Simulation summary

Crystal  Space group  Method  Result
SrNiSn  P4/nmm  r2SCAN  unscreened free-carrier plasma energy ħω_p 3.68 eV; minimum Drude plasma frequency over polarization directions 2.15 eV; lowest plasmon frequency 11.76 eV; plasmonic FOM (−Re ε/Im ε) at 633 nm 0.11; α_s (opaque sample) 50 %; daylight transmission at 10 nm thickness 42 %
La2Ag  No. 139  r2SCAN  unscreened free-carrier plasma energy ħω_p 3.87 eV; minimum Drude plasma frequency over polarization directions 3.19 eV; lowest plasmon frequency 10.72 eV; plasmonic FOM (−Re ε/Im ε) at 633 nm 0.46; α_s (opaque sample) 39 %; daylight transmission at 10 nm thickness 28 %
Nb6CP2  No. 14  r2SCAN  unscreened free-carrier plasma energy ħω_p 2.63 eV; minimum Drude plasma frequency over polarization directions 2.26 eV; lowest plasmon frequency 21.06 eV; α_s (opaque sample) 40 %; daylight transmission at 10 nm thickness 19 %; hyperbolic window width 0.00 eV
NdNiSn  No. 62  r2SCAN  unscreened free-carrier plasma energy ħω_p 2.83 eV; minimum Drude plasma frequency over polarization directions 2.47 eV; lowest plasmon frequency 13.92 eV; α_s (opaque sample) 51 %; daylight transmission at 10 nm thickness 32 %; hyperbolic window width 0.00 eV
Ni3RhTe8  No. 12  r²SCAN+rVV10  unscreened free-carrier plasma energy ħω_p 3.61 eV; minimum Drude plasma frequency over polarization directions 3.18 eV; lowest plasmon frequency 18.53 eV; plasmonic FOM (−Re ε/Im ε) at 633 nm 0.35; α_s (opaque sample) 37 %; daylight transmission at 10 nm thickness 23 %
YAu2Ga  No. 166  r2SCAN  unscreened free-carrier plasma energy ħω_p 6.59 eV; minimum Drude plasma frequency over polarization directions 5.42 eV; lowest plasmon frequency 12.68 eV; plasmonic FOM (−Re ε/Im ε) at 633 nm 1.5; α_s (opaque sample) 28 %; daylight transmission at 10 nm thickness 47 %
La2Ru2Ge2B  C2/m  r2SCAN  unscreened free-carrier plasma energy ħω_p 2.63 eV; minimum Drude plasma frequency over polarization directions 2.07 eV; lowest plasmon frequency 14.58 eV; α_s (opaque sample) 53 %; daylight transmission at 10 nm thickness 28 %; hyperbolic window width 0.00 eV
Y2ScS3  P-3m1  r2SCAN  unscreened free-carrier plasma energy ħω_p 6.23 eV; minimum Drude plasma frequency over polarization directions 6.14 eV; lowest plasmon frequency 3.01 eV; above-plasmon transparency window width 0.00 eV; plasmonic FOM (−Re ε/Im ε) at 633 nm 3.6; α_s (opaque sample) 23 %
Sc3Ru2PdIn3  No. 189  r2SCAN  unscreened free-carrier plasma energy ħω_p 3.42 eV; minimum Drude plasma frequency over polarization directions 3.17 eV; lowest plasmon frequency 11.29 eV; α_s (opaque sample) 41 %; daylight transmission at 10 nm thickness 26 %; hyperbolic window width 0.00 eV
SrLaAl4  No. 216  r2SCAN  unscreened free-carrier plasma energy ħω_p 3.89 eV; lowest plasmon frequency 12.76 eV; plasmonic FOM (−Re ε/Im ε) at 633 nm 0.23; α_s (opaque sample) 37 %; daylight transmission at 10 nm thickness 19 %; average interband ε₂ between 800 and 2500 nm 47
Mg3Ir4Sn  No. 47  r2SCAN  unscreened free-carrier plasma energy ħω_p 6.25 eV; minimum Drude plasma frequency over polarization directions 5.94 eV; lowest plasmon frequency 18.80 eV; plasmonic FOM (−Re ε/Im ε) at 633 nm 0.05; α_s (opaque sample) 38 %; daylight transmission at 10 nm thickness 27 %
ScIr2Si2  I4/mmm  r2SCAN  unscreened free-carrier plasma energy ħω_p 4.51 eV; minimum Drude plasma frequency over polarization directions 3.94 eV; lowest plasmon frequency 19.14 eV; α_s (opaque sample) 47 %; daylight transmission at 10 nm thickness 30 %; hyperbolic window width 0.00 eV